We ran r²SCAN+rVV10 on FeInO in P4/mmm, No. 123 and found that its unit cell volume is 50.01 Å³ and its number of formula units Z is 1.
When MoNiGe2 in P4mm, No. 99 is calculated with PET-OMat-S (machine-learned potential), the unit cell volume (4 atoms) is 63.13 Å³.
We ran r2SCAN on ScPO4 in Cmmm, No. 65 and found that its unit cell volume is 114.8 Å³, its number of formula units Z is 2 and its volume per atom is 9.566 Å³.
We ran r2SCAN on Sr2ZrPt4Sn3 in P-4m2, No. 115 and found that its unit cell volume (10 atoms) is 231.9 Å³.
We ran r²SCAN, at 300 K with vibrations on hcp Hf and found that its unit cell volume is 44.98 Å³ and its number of atoms in the cell is 2.
We ran LDA on Sr2PBr in I41/amd, No. 141 and found that its unit cell volume is 462.3 Å³, its number of atoms in the cell is 16 and its volume per atom is 28.89 Å³.
We ran r2SCAN on FeCo2 in C2/m, No. 12 and found that its unit cell volume is 135.1 Å³ and its number of atoms in the cell is 12.
We ran r2SCAN on Nb4Mo2ZnSn in Pmmm, No. 47 and found that its unit cell volume (Z = 1) is 137.5 Å³.
When MgZr(PO4)2·4H2O in P-1, No. 2 is calculated with r²SCAN+rVV10, the unit cell volume is 458.9 Å³ and the number of formula units Z is 2.
We ran PBEsol on Al2Ga2NAs3 in Pm, No. 6 and found that its unit cell volume (Z = 1) is 154.8 Å³.
When SnO in Pmn21, No. 31 is calculated with PBE+D3(BJ), the unit cell volume is 74.63 Å³, the number of atoms in the cell is 4 and the volume per atom is 18.66 Å³.
We ran r²SCAN+U on Ca7Cu17O24 in Pmm2, No. 25 and found that its unit cell volume (Z = 1) is 563.5 Å³.